Simulation summary

DFT-r2SCAN run on CuAg₂C₃N₃Se₃ (Cm, #8) finished: average Se nearest-neighbor distance = 1.817 angstrom